Calculations on Y2MnIr3 (R-3m, no. 166) with r²SCAN + spin-orbit coupling yield a m_orb(Mn) for M ∥ a of 0.049 μ_B.
With r²SCAN + spin-orbit coupling, we obtain for NiPd12Cu3 (P4/mmm) a m_orb(Ni) for M ∥ c of 0.079 μ_B and a m_orb(Ni) for M ∥ a of 0.098 μ_B.
With r²SCAN + spin-orbit coupling, we obtain for MnWF6 (R-3, no. 148) a m_orb(Mn) for M ∥ a of 0.003 μ_B and a m_orb(W) for M ∥ a of -0.409 μ_B.
Calculations on VPdAu (I4mm, no. 107) with r²SCAN + spin-orbit coupling yield a Pd orbital moment for magnetization along [1 −1 0] of 0.005 μ_B and a Pd orbital moment for magnetization along [110] of -0.003 μ_B.
With r²SCAN + spin-orbit coupling, we obtain for CrCoNi2 (Pmmn, no. 59) a m_orb(Co) for M ∥ c of 0.062 μ_B.
Calculations on Mn2RhIr9 (P4/mmm, no. 123) with r²SCAN + spin-orbit coupling yield a m_orb(Mn) for M ∥ c of 0.075 μ_B and a m_orb(Mn) for M ∥ a of 0.090 μ_B.
With r²SCAN + spin-orbit coupling, we obtain for Ag2TiV2Se6 (C2/m, no. 12) an orbital magnetic moment of titanium with spins along the b axis of -0.002 μ_B and an orbital magnetic moment of vanadium with spins along the b axis of -0.033 μ_B.
Calculations on CrTa2Se6 (C2/m, no. 12) with r²SCAN + spin-orbit coupling yield an orbital magnetic moment of tantalum with spins along the b axis of -0.009 μ_B.
With r²SCAN + spin-orbit coupling, we obtain for Sr3V2H2O5 (Immm, no. 71) a m_orb(V) for M ∥ c of -0.032 μ_B and an orbital magnetic moment of vanadium with spins along the b axis of -0.032 μ_B.
With r²SCAN + spin-orbit coupling, we obtain for Zr3CoC (Cmcm, no. 63) an orbital magnetic moment of cobalt with spins along the b axis of 0.052 μ_B.
With r²SCAN + spin-orbit coupling, we obtain for Mn2Sc2O7 (Fd-3m) a m_orb(Mn) for M ∥ a of -0.014 μ_B.
With r²SCAN + spin-orbit coupling, we obtain for FePd4PtP (P4/mmm, no. 123) a m_orb(Pd) for M ∥ c of 0.009 μ_B and a m_orb(Pd) for M ∥ a of 0.006 μ_B.
With r²SCAN + spin-orbit coupling, we obtain for BaCrN3 (Cmcm) an orbital magnetic moment of chromium with spins along the b axis of -0.008 μ_B and a m_orb(Cr) for M ∥ a of -0.014 μ_B.
With r²SCAN + spin-orbit coupling, we obtain for VCoRh2 (P4/mmm, no. 123) a m_orb(Co) for M ∥ c of 0.071 μ_B, a m_orb(V) for M ∥ a of -0.016 μ_B and a m_orb(Co) for M ∥ a of 0.093 μ_B.
With r²SCAN + spin-orbit coupling, we obtain for La3Mn2N6 (I4/mmm, no. 139) a m_orb(Mn) for M ∥ c of -0.010 μ_B and a m_orb(Mn) for M ∥ a of -0.008 μ_B.
With r²SCAN + spin-orbit coupling, we obtain for WFe2Pt (P4/mmm, no. 123) a m_orb(Fe) for M ∥ c of 0.083 μ_B and a m_orb(Fe) for M ∥ a of 0.071 μ_B.